r2SCAN and r2SCAN+rVV10 predicts that Zn2TeSe (P-4m2) (remark: signs depend on the cell's orientation) has an ionic contribution to the clamped EO tensor element r51 of -0.11 pm/V and an ionic contribution to the clamped EO tensor element r13 of -0.06 pm/V.
r2SCAN and r2SCAN+rVV10 predicts that Ag₂BeSiTe₄ (I-4, No. 82) (remark: signs depend on the cell's orientation) has an ionic contribution to the clamped EO tensor element r41 of -0.49 pm/V, an ionic contribution to the clamped EO tensor element r63 of -0.13 pm/V, an ionic contribution to the clamped EO tensor element r13 of 0.10 pm/V and an ionic contribution to the clamped EO tensor element r51 of 0.29 pm/V.
r2SCAN and r2SCAN+rVV10 predicts that C₂₄H₂₀BNa (I-42m, No. 121) (remark: signs depend on the cell's orientation) has an ionic contribution to the clamped EO tensor element r63 of 0.29 pm/V and an ionic contribution to the clamped EO tensor element r41 of 0.17 pm/V.
r2SCAN and r2SCAN+rVV10 gives MoO₈P₂ (P2₁2₁2, No. 18) (remark: signs depend on the cell's orientation) an ionic contribution to the clamped EO tensor element r52 of -1.14 pm/V, an ionic contribution to the clamped EO tensor element r41 of -1.01 pm/V and an ionic contribution to the clamped EO tensor element r63 of -0.03 pm/V.
r2SCAN and r2SCAN+rVV10 predicts that potassium selenide (K₂Se₃) (Cmc2₁, No. 36) (remark: signs depend on the cell's orientation) has an ionic contribution to the clamped EO tensor element r33 of 5.87 pm/V, an ionic contribution to the clamped EO tensor element r51 of 5.18 pm/V, an ionic contribution to the clamped EO tensor element r13 of 5.26 pm/V, an ionic contribution to the clamped EO tensor element r23 of 0.64 pm/V and an ionic contribution to the clamped EO tensor element r42 of 1.34 pm/V.
r2SCAN predicts that Ge₃S₄Sr (Pm, No. 6) (remark: signs depend on the cell's orientation) has an ionic contribution to the clamped EO tensor element r33 of 8.01 pm/V, an ionic contribution to the clamped EO tensor element r62 of -5.17 pm/V, an ionic contribution to the clamped EO tensor element r23 of -4.67 pm/V, an ionic contribution to the clamped EO tensor element r53 of -3.72 pm/V, an ionic contribution to the clamped EO tensor element r31 of -2.48 pm/V and an ionic contribution to the clamped EO tensor element r51 of 1.61 pm/V.
r2SCAN gives Ca3Al3NbSi2O14 (P321) (remark: signs depend on the cell's orientation) an ionic contribution to the clamped EO tensor element r11 of 0.42 pm/V and an ionic contribution to the clamped EO tensor element r41 of -0.23 pm/V.
r2SCAN gives Bi₇F₁₁O₅ (C2, No. 5) (remark: signs depend on the cell's orientation) an ionic contribution to the clamped EO tensor element r43 of -1.61 pm/V, an ionic contribution to the clamped EO tensor element r61 of 1.37 pm/V, an ionic contribution to the clamped EO tensor element r52 of -0.62 pm/V, an ionic contribution to the clamped EO tensor element r63 of -0.19 pm/V, an ionic contribution to the clamped EO tensor element r12 of -0.24 pm/V and an ionic contribution to the clamped EO tensor element r32 of -0.12 pm/V.
r2SCAN gives Na3SbO3 (I-43m) (remark: signs depend on the cell's orientation) an ionic contribution to the clamped EO tensor element r41 of 0.30 pm/V.